First-principles data

Task: estimate the PBEsol result for KTlH2F4 (I422).
Answer: frequency of the lowest Γ-point optical mode (negative values denote imaginary frequencies) 65.38 cm-1, ⟨ε_∞⟩ 2.499, long-wavelength refractive index n_∞ averaged over polarisation directions 1.581 and signed birefringence (n_ε − n_ω) 0.003

Q: What does rev-vdW-DF2 give for ScAu2Sn (I4/mmm)?
A: The frequency of the lowest Γ-point optical mode (negative values denote imaginary frequencies) is 77.56 cm-1.